{"formula": "Hf5Si4", "sg": "P4_12_12", "xc": "r²SCAN, for the best-conducting or the mean polarisation", "remark": "above a zero of ε1 at 1.07 eV that is too damped to count", "energy of the lowest plasmon for the best-conducting or the mean polarisation [eV]": 19.21}
{"formula": "KMo4O6", "sg": "P4/mbm", "xc": "r²SCAN, for the best-conducting or the mean polarisation", "energy of the lowest plasmon for the best-conducting or the mean polarisation [eV]": 0.92}
{"formula": "Cu4ZnGa4Al3", "sg": "P-43m", "xc": "r²SCAN, for the best-conducting or the mean polarisation", "remark": "above a zero of ε1 at 2.15 eV that is too damped to count", "energy of the lowest plasmon for the best-conducting or the mean polarisation [eV]": 14.72}
{"formula": "FeCo3Si8", "sg": "Pm-3m", "xc": "r²SCAN, for the best-conducting or the mean polarisation", "remark": "above a zero of ε1 at 2.09 eV that is too damped to count", "energy of the lowest plasmon for the best-conducting or the mean polarisation [eV]": 20.98}
{"formula": "NaHg", "sg": "Pm-3m", "xc": "r²SCAN+rVV10, for the best-conducting or the mean polarisation", "energy of the lowest plasmon for the best-conducting or the mean polarisation [eV]": 2.68}
{"formula": "HfTiSb", "sg": "Pnma", "xc": "r²SCAN, for the best-conducting or the mean polarisation", "remark": "above a zero of ε1 at 0.51 eV that is too damped to count", "energy of the lowest plasmon for the best-conducting or the mean polarisation [eV]": 18.55}
{"formula": "CaYTe2", "sg": "P4/mmm", "xc": "r²SCAN, for the best-conducting or the mean polarisation", "energy of the lowest plasmon for the best-conducting or the mean polarisation [eV]": 1.69}
{"formula": "half-Heusler MgPtSb", "sg": "F-43m", "xc": "r²SCAN, for the best-conducting or the mean polarisation", "energy of the lowest plasmon for the best-conducting or the mean polarisation [eV]": 2.15}
{"formula": "Ti7O9N2", "sg": "C2/m", "xc": "r²SCAN, for the best-conducting or the mean polarisation", "energy of the lowest plasmon for the best-conducting or the mean polarisation [eV]": 2.12}
{"formula": "NaSc3S4", "sg": "P6_3mc", "xc": "r²SCAN+rVV10, for the best-conducting or the mean polarisation", "remark": "above a zero of ε1 at 0.24 eV that is too damped to count", "energy of the lowest plasmon for the best-conducting or the mean polarisation [eV]": 18.68}
{"formula": "PaSb2", "sg": "P4/nmm", "xc": "r²SCAN+rVV10, for the best-conducting or the mean polarisation", "remark": "above a zero of ε1 at 0.82 eV that is too damped to count", "energy of the lowest plasmon for the best-conducting or the mean polarisation [eV]": 16.09}
{"formula": "Zn2Al7Zr21N33", "sg": "Cm", "case": "wavelength: 555, thickness: 200", "xc": "r²SCAN, for the best-conducting or the mean polarisation", "remark": "above a zero of ε1 at 1.83 eV that is too damped to count", "energy of the lowest plasmon for the best-conducting or the mean polarisation [eV]": 15.72}